DFT results

a learned potential run on CuGaTeS [Cc, #9], pair: S Te finished: lowest energy to swap two atoms with a machine-learned force field (MLFF-optimized cells, not reoptimized by DFT) = 0.19 eV, energy above the parent crystal of the most favorable other chemical ordering, from a machine-learning interatomic potential in cells optimized by it and not by DFT (smallest cells, or any if clearly below the parent) = 22 meV atom⁻¹